Simulation summary

| Compound | Space group | Case | Functional | Remark | Result |
|---|---|---|---|---|---|
| ordered Ta2CSi0.5Ge0.5 | P-6m2, hexagonal | - | DFT-PBEsol | - | lowest zone-centre optic mode frequency (negative when imaginary) 81.51 cm^-1; ρph(300 K) in the ab plane 17.54 μΩ cm; phonon resistivity ρph parallel to c at room temperature 17.64 μΩ cm; total EPC strength λ 0.361; electronic mean free path ℓ at room temperature 8.984 nm |
| AcUHfO6 | P-31c, trigonal | - | r2SCAN+U | - | valence-band separation Ev1 − Ev2 within the VBM spin channel 0.00 eV; energy spacing ΔE between the α- and β-spin valence-band tops 1.27 eV |
| ZrTi2ZnN | P4/mmm, tetragonal | - | DFT-r2SCAN | - | avg. Bader vol. (Zr) 15.2 Å3; avg. Bader vol. (Ti) 12.3 Å3; avg. Bader vol. (Zn) 23.1 Å3; avg. Bader vol. (N) 12.0 Å3 |
| Mn2SnS4 | Cmmm, orthorhombic | [010]–[100] shear strain: +2.25% | DFT-PBEsol | - | lowest zone-centre optic mode frequency (negative when imaginary) 69.50 cm^-1 |
| VTiWSi6 | P2, monoclinic | - | PET-OMAD-S (machine-learned potential) | - | lowest zone-centre optic mode frequency (negative when imaginary) 143.4 cm^-1 |
| ThCoBC | P4/nmm | - | DFT-r2SCAN | - | net magnetization 0.00 μ_B/atom |
| a-Ge–Se–S (28 at.% Ge, 53 at.% Se and 19 at.% S) | - | - | r2SCAN+rVV10 | a learned potential made the glass | material density 3.77 g cm⁻³ |
| HoCoO3 | Pnma | - | optB86b-vdW | - | ΔEf -2.54 eV per atom |
| (110) Rb2In3 surface | I4/mmm, tetragonal | terminated by half a plane of Rb over In, from the bulk band edges | DFT-r2SCAN | - | surface ionization potential (IP) 2.55 eV |
| NaLiPaSe3 | P21/m | - | r2SCAN+rVV10 | - | calculated VBM–CBM gap 0.69 eV |
| Mg3MnAu4 | P4/mmm | - | DFT-r2SCAN | - | net magnetization 0.54 μ_B/atom |
| Cu–La–Mg amorphous alloy (64 at.% Cu, 23 at.% La and 13 at.% Mg) | - | - | DFT-r2SCAN | a learned potential made the glass; not converged | Seebeck coefficient (300 K) -2.1 μV K⁻¹ |
| cubic ZrRu(100)/tetragonal PdSe(001) | - | - | r2SCAN+rVV10 with HSE06 band edges | this method failed a lab check: a barrier's change between two metals on one substrate | electron injection barrier 0.151 eV; hole injection barrier 0.757 eV |
| K3IrO4 | I4/mmm | - | DFT-r2SCAN | - | avg. Bader vol. (K) 18.9 Å3; avg. Bader vol. (Ir) 19.8 Å3; avg. Bader vol. (O) 16.0 Å3 |
| Ba3InGaSi2 | Imm2, orthorhombic | - | DFT-r2SCAN | - | interband part of Im ε(ω) at a photon energy of 3 eV 14; interband part of Im ε(ω) at a photon energy of 5 eV 5.9 |
| LaAgTeSe | R-3m | - | r2SCAN + SOC | - | spin splitting ΔEVB 0.00 meV; linear-in-k valence-band spin-splitting parameter 0.00 eV Å; spin splitting ΔCB 0.00 meV; k-linear conduction-band spin-splitting coefficient 0.00 eV Å |
| Nb5Ge3B | P6_3/mcm, hexagonal | - | DFT-r2SCAN | - | (1/ρ)(dρ/dT) at room temperature 0.39 % per K; 77 K resistivity 5.6 μΩ cm; 8 nm wire resistivity at room temperature along the best of three axes 53 μΩ cm; current-weighted average electron MFP ⟨ℓ⟩ at room temperature 3.9 nm; Drude lifetime τD at room temperature 8.5 fs; electronic heat conductivity λe at room temperature by the Wiedemann–Franz–Lorenz law 16 W/(m·K) |
| NaSr2Pb2B3N6 | Fmmm, orthorhombic | - | DFT-r2SCAN | - | directional harmonic mean hole mass ⟨1/mh*⟩⁻¹ 0.552 m0 |
| ZrPd2Zn | P6_3/mmc, hexagonal | - | PET-OMAD-S (machine-learned potential) | - | K0 143 GPa |
| Rh2SbTe2 | P6_3/mmc, hexagonal | - | r2SCAN+rVV10 | - | ε′(633 nm) -6.2; ε2 at 633 nm 16 |
| Pd4AsSe7 | P2_1, monoclinic | - | DFT-r2SCAN | - | ΔEf -0.31 eV per atom |
| Ra2US4 | Pbam | - | r2SCAN+rVV10 | - | CBM effective mass 3.50 m0 |
| CaScTiIr2 | I-4m2 | - | DFT-r2SCAN | - | wavelength of the reflectance dip 420 nm; reflectivity at the dip 43 % |
| orthorhombic perovskite CaCoO3 | - | - | r2SCAN+U | - | K0 124 GPa |
| BaPuF5 | P4/mmm, tetragonal | - | r2SCAN shifted to the HSE06 gap | - | photon energy at which the direct absorption coefficient reaches 1 μm⁻¹ 5.94 eV; calculated blueshift of the absorption onset from the bandgap 2.30 eV; photon energy at which the direct absorption coefficient reaches 10 μm⁻¹ 6.57 eV; optical absorption coefficient for vertical transitions at a wavelength of 589 nm 0.00 per μm; photovoltaic efficiency limit of a 0.5 μm film from direct optical transitions 0.0 % |
| BaGa2Te4 | P4/nbm, tetragonal | - | r2SCAN+rVV10 | - | modulus of rigidity (G) 15 GPa; modulus of elasticity 38 GPa |
| Ti2WAl2Ga | C2/m, monoclinic | - | PET-OMat-S (machine-learned potential) | - | Debye temperature from elastic constants 452.5 K |
| Ba3YInSb4 | Pnnm, orthorhombic | - | DFT-r2SCAN | - | D_calc 5.29 g cm⁻³; energy above the convex hull of competing phases 40 meV/atom; cohesive energy Ec 3.68 eV per atom |
| Ra2ScNbO6 | Fm-3m, cubic | - | DFT-r2SCAN | - | average Bader charge of Ra 1.61 e; average Bader charge of Sc 2.10 e; average Bader charge of Nb 2.82 e; average Bader charge of O -1.36 e |
| ordered AlAs0.6Sb0.4 | Cm, monoclinic | - | MS2 | doubtful | directional harmonic mean hole mass ⟨1/mh*⟩⁻¹ 0.380 m0 |
| Co3Pt | Pmmn, orthorhombic | - | DFT-r2SCAN | - | color coordinate L* 87; colour parameter a* -1; colour coordinate b* 1; chroma in the CIE L*a*b* colour space 2 |
| P41212 SiO2(101) on R-3m KLaS2(0001) | - | - | r2SCAN+rVV10 | - | work of separation 0.613 J m-2; shortest nearest-neighbor distance across the interface 2.62 Å; interface dipole (ID) 4.01 eV |